DFT results

Q: What does r²SCAN+rVV10 give for amorphous As5Se70Si25 (remark: a learned potential made the glass)?
A: The vibrational entropy at 300 K is 4.41 k_B per atom and the zero-point vibrational energy (ZPVE) is 36.5 meV per atom.

Q: What does PBEsol+DMFT give for the (11-20) facet of MoCoNi [P3m1, trigonal] (3.9 Å thick film)?
A: The Sommerfeld constant is 19.980 mJ/(mol K²).

Q: What does DFT-r2SCAN give for PtAu2Zn [P4mm, tetragonal]?
A: The formation energy relative to the convex hull is 80 meV per atom, the cohesive energy Ec is 3.74 eV/atom, the density of states at the Fermi energy is 0.28 per eV per atom, the band-structure Sommerfeld coefficient γ_band is 2.64 mJ/(mol K²), the D_calc is 17.08 g cm⁻³ and the ΔHf (incl. SOC) is -0.224 eV/atom.

Q: What does r²SCAN+U+rVV10 give for Rb2WBr6 [C2/m, monoclinic]?
A: The entropy of lattice vibrations at 50 K is 106.2 J/(mol K), the entropy of lattice vibrations at 100 K is 218.7 J/(mol K), the entropy of lattice vibrations at 200 K is 358.2 J/(mol K), the entropy of lattice vibrations at 298 K is 444.6 J/(mol K), the entropy of lattice vibrations at 600 K is 599.4 J/(mol K) and the entropy of lattice vibrations at 1000 K is 713.7 J/(mol K).

Q: What does r²SCAN, quasi-harmonic to first order, at constant pressure, with the electrons' part, if any give for SrZn2O3 [Immm]?
A: The r2SCAN isobaric heat capacity at 300 K is 130.8 J/(mol K).

Task: estimate the DFT-r2SCAN result for BaRu2Sn2B [P4/mmm, tetragonal].
Answer: formation energy relative to the convex hull 86 meV per atom, cohesive energy Ec 4.94 eV/atom, density of states at the Fermi energy 0.33 per eV per atom, band-structure Sommerfeld coefficient γ_band 4.68 mJ/(mol K²), D_calc 7.93 g cm⁻³ and ΔHf (incl. SOC) -0.381 eV/atom

Task: estimate the DFT-r2SCAN result for ordered Hf0.5Zr0.5Pt [Amm2, orthorhombic].
Answer: formation energy relative to the convex hull 1 meV per atom, cohesive energy Ec 7.07 eV/atom, density of states at the Fermi energy 0.38 per eV per atom, band-structure Sommerfeld coefficient γ_band 1.78 mJ/(mol K²), D_calc 14.5 g cm⁻³ and ΔHf (incl. SOC) -1.207 eV/atom

Task: estimate the DFT-r2SCAN result for La2Nb2N5 [C2/m, monoclinic].
Answer: formation energy relative to the convex hull 40 meV per atom, cohesive energy Ec 6.41 eV/atom, density of states at the Fermi energy 0.17 per eV per atom, band-structure Sommerfeld coefficient γ_band 3.60 mJ/(mol K²) and D_calc 6.73 g cm⁻³

Q: What does DFT-r2SCAN give for La5Zn2Sn [I4/mcm]?
A: The formation energy relative to the convex hull is 11 meV per atom, the cohesive energy Ec is 3.67 eV/atom, the density of states at the Fermi energy is 0.73 per eV per atom, the band-structure Sommerfeld coefficient γ_band is 13.84 mJ/(mol K²), the D_calc is 6.33 g cm⁻³ and the ΔHf (incl. SOC) is -0.450 eV/atom.

Task: estimate the DFT-r2SCAN result for Mg3HfIr4 [P4/mmm].
Answer: formation energy relative to the convex hull 9 meV per atom, cohesive energy Ec 5.65 eV/atom, density of states at the Fermi energy 0.32 per eV per atom, band-structure Sommerfeld coefficient γ_band 6.00 mJ/(mol K²), D_calc 13.8 g cm⁻³ and ΔHf (incl. SOC) -0.628 eV/atom

Task: estimate the DFT-r2SCAN result for Ni2Al3 with Ga on 2 of 12 Al sites.
Answer: relative volume change upon formation from the pure elements -4.17 %, formation enthalpy -0.611 eV/atom and energy above the convex hull of competing phases -0.0059 eV/atom

Task: estimate the r²SCAN+U+rVV10 result for AgCu2PdCl6 [P-1, triclinic].
Answer: formation energy relative to the convex hull 38 meV per atom, density of states at the Fermi energy 0.25 per eV per atom, band-structure Sommerfeld coefficient γ_band 5.8 mJ/(mol K²) and D_calc 4.46 g cm⁻³

Task: estimate the r²SCAN+rVV10 result for Ba11Bi10 [I4/mmm].
Answer: formation energy relative to the convex hull 11 meV per atom, cohesive energy Ec 3.51 eV/atom, density of states at the Fermi energy 0.20 per eV per atom, band-structure Sommerfeld coefficient γ_band 9.9 mJ/(mol K²), D_calc 6.92 g cm⁻³ and ΔHf (incl. SOC) -1.132 eV/atom

Task: estimate the r²SCAN+U result for LiCo2O4 [P2/m].
Answer: entropy of lattice vibrations at 50 K 3.5 J/(mol K), entropy of lattice vibrations at 100 K 15.4 J/(mol K), entropy of lattice vibrations at 200 K 53.9 J/(mol K), entropy of lattice vibrations at 298 K 95.2 J/(mol K), entropy of lattice vibrations at 600 K 194.6 J/(mol K) and entropy of lattice vibrations at 1000 K 278.6 J/(mol K)

Task: estimate the r²SCAN+U result for FeRuO4 [P21/c].
Answer: Cv(50 K) 10.2 J/(mol K), Cv(100 K) 38.4 J/(mol K), Cv(200 K) 85.8 J/(mol K), Cv(298 K) 111.6 J/(mol K), Cv(600 K) 138.0 J/(mol K) and Cv(1000 K) 145.2 J/(mol K)

Task: estimate the PBEsol+DMFT result for Rh2Co [C2/m, monoclinic].
Answer: Sommerfeld constant 30.96 mJ/(mol K²)